Computed values

NbCo4Ti5 (P4/mmm) by r2SCAN meta-GGA => unit-cell volume (Z = 1) 141.9 Å³
YCoO3 (R3c) by SevenNet-0 (machine-learned potential) => unit-cell volume (hexagonal axes) 338.7 Å³, number of formula units Z 6
spinel CuGa2O4 (Fd-3m) by rVV10 => unit-cell volume 611.7 Å³, number of atoms in the cell 56
GaAl4N5 (Immm) by HSE06 hybrid DFT => unit-cell volume 168.6 Å³, number of formula units Z 2